1. Ta5Sn (Cmmm): hybrid DFT (HSE06) unit cell volume (12 atoms) 221.4 Å³
2. BaSrAsBr (R3m): vdW-DF unit cell volume (hexagonal axes, Z = 3) 458.6 Å³